Simulation summary

* W8Al3N16 [R-3m]: r2SCAN unit-cell volume (hexagonal axes) 773.6 Å³, number of formula units Z 3, volume per atom 9.550 Å³
* SnAg [Amm2]: PBEsol unit-cell volume 268.7 Å³, number of formula units Z 6
* In2Au6Pd [C2/m]: r2SCAN unit-cell volume 322.9 Å³, number of formula units Z 2
* AlBNAs [Amm2]: PET-OMat-S+D3(BJ) (machine-learned potential) unit-cell volume 129.9 Å³, number of formula units Z 2
* PbSr4Se5 [I4/m]: r2SCAN unit-cell volume (Z = 2) 612.6 Å³
* Mg2AuCu3 [R-3m]: SevenNet-0 (machine-learned potential) unit-cell volume (hexagonal axes, 18 atoms) 281.5 Å³
* rock-salt GeS [Fm-3m]: LDA unit-cell volume 152.3 Å³, number of formula units Z 4, volume per atom 19.03 Å³
* RuFeCo2S5 [I-4m2]: r2SCAN+rVV10 unit-cell volume (Z = 16) 2280 Å³
* W2Mo2S5Te3 [Cm]: PBE+D3(BJ) unit-cell volume (24 atoms) 499.3 Å³
* TaVGe2 [Pnnm]: r2SCAN unit-cell volume (48 atoms) 737.3 Å³, volume per atom 15.36 Å³
* OF8S [Cm]: r2SCAN+rVV10 unit-cell volume (20 atoms) 263.0 Å³
* Sn5SrBr12 [C2/m]: r2SCAN+rVV10 unit-cell volume (36 atoms) 1232 Å³
* BeBrCl [Ima2]: PET-OMAD-S+D3(BJ) (machine-learned potential) unit-cell volume (Z = 4) 273.0 Å³, volume per atom 22.75 Å³
* NiSi2 [P-3m1]: PBE unit-cell volume 38.28 Å³, number of atoms in the cell 3
* SnGe2SiSe7S [P1]: r2SCAN unit-cell volume (12 atoms) 340.7 Å³, volume per atom 28.39 Å³
* CuNiCo [P3m1]: PBEsol unit-cell volume (Z = 1) 32.05 Å³